Simulation summary

Calculations on Zn$_{2}$AlCr$_{3}$S$_{8}$ (R$\bar{3}$m) with r2SCAN+rVV10 (remark: other calculations of this phase find no net moment) yield a magnetic moment of 9.00 μB/formula unit.
With DFT (r2SCAN), we obtain for Ti$_{8}$S$_{3}$ (C2/m) a magnetic moment of 0.07 μB per formula unit.
With r2SCAN+rVV10, we obtain for LiCu4Mg10In5Te20 (I-4) a magnetic moment per formula unit of 0.00 μB.
Calculations on Cs$_{4}$Na$_{2}$Se$_{3}$ (Cmcm) with DFT (PBE) yield a magnetic moment of 0.00 μB/formula unit.
Calculations on Mn$_{2}$Sn$_{3}$O$_{8}$ (C2/m) with r2SCAN+U yield a net magnetic moment of 0.00 μB/formula unit.
With r2SCAN+rVV10, we obtain for lanthanum gadolinium oxide (LaGdO$_{3}$) (P3m1) a magnetic moment of 0.00 μB/formula unit.
With DFT (r2SCAN), we obtain for K$_{3}$Co$_{4}$As$_{4}$ (I$\bar{4}$3m) a magnetic moment of 0.00 μB per formula unit.
Calculations on IrSn (P6/mmm) with DFT (r2SCAN) yield a net moment per formula unit of 0.00 μB.
With r2SCAN+D4, we obtain for Ta$_{2}$NbSe$_{2}$S$_{4}$ (Cm) a net moment of 0.00 μB/formula unit.
With r2SCAN+D4, we obtain for beta-V2O5 (P21/m) a magnetic moment of 0.00 μB per formula unit.
Calculations on matlockite-type europium(III) oxychloride with DFT (r2SCAN) yield a total spin moment per formula unit of 6.0 μB.
Calculations on CaPd$_{5}$ (P6/mmm) with DFT (r2SCAN) yield a magnetic moment per formula unit of 0.00 μB.
Calculations on Mn$_{2}$FeSi (F$\bar{4}$3m) with DFT (r2SCAN) yield a total spin moment of 2.0 μB/formula unit.
With optB86b-vdW, we obtain for Ca$_{2}$MoInN (P4/mmm) (remark: another spin order may be lower) a total magnetization of 0.94 μB per formula unit.
Calculations on CaNiBN (P4/nmm) with DFT (r2SCAN) yield a total magnetic moment per formula unit of 0.00 μB.
With DFT (r2SCAN), we obtain for HfNb$_{5}$InSb (Pmm2) a magnetic moment of 0.00 μB/formula unit.
With r2SCAN+U, we obtain for V$_{2}$SiB$_{2}$O$_{10}$ (C2) a total magnetic moment of 0.00 μB/formula unit.
With DFT (PBE), we obtain for CdMnO$_{2}$ (R$\bar{3}$m) (remark: other calculations of this phase find no net moment) a net moment of 4.96 μB/formula unit.
With BEEF-vdW, we obtain for Mn$_{2}$CoPd$_{9}$ (P4/mmm) a total spin moment per formula unit of 12.74 μB.
With PBEsol+SOC, we obtain for FePd$_{2}$O$_{6}$ (P$\bar{3}$1m) (remark: other calculations of this phase find no net moment) a magnetic moment of 2.00 μB/formula unit.
With OFR2, we obtain for ZnMnSi (P4/nmm) (remark: not the ground state) a total spin moment of 1.90 μB per formula unit.
With DFT (r2SCAN), we obtain for ZrTe (P-6m2) a net magnetisation per formula unit of 0.00 μB.
With r2SCAN+U, we obtain for FrMoF$_{4}$ (P4/mbm) a net magnetic moment of 0.00 μB per formula unit.
Calculations on ScHf4N5 (R-3m) with DFT (r2SCAN) yield a total magnetization of 0.00 μB per formula unit.
Calculations on manganese disilicide (MnSi$_{2}$) (I4/mmm) with DFT (LDA) (remark: other calculations of this phase find no net moment) yield a total spin moment of 0.85 μB per formula unit.
Calculations on Ba2BiInSe5 (Cmc21) with r2SCAN+rVV10 yield a net magnetic moment of 0.00 μB/formula unit.
With r2SCAN+U, we obtain for CsPbCuF$_{6}$ (C2/m) a magnetic moment of 0.00 μB/formula unit.
With DFT (r2SCAN), we obtain for LaFe4Ga8 (I4/mmm) a magnetic moment of 0.00 μB per formula unit.
With HSEsol, we obtain for monoclinic lanthanum orthotantalate a net moment per formula unit of 0.00 μB.
Calculations on AlB2-type vanadium diboride (P6/mmm) with DFT (PBE) yield a total magnetic moment of 0.00 μB/formula unit.
Calculations on Ta$_{2}$VC$_{3}$ (P$\bar{3}$m1) with DFT (r2SCAN) yield a magnetic moment of 0.00 μB per formula unit.
With DFT (PBEsol), we obtain for Fe$_{4}$Co$_{3}$Pd (I4/mmm) (remark: another spin order may be lower) a magnetic moment per formula unit of 16.28 μB.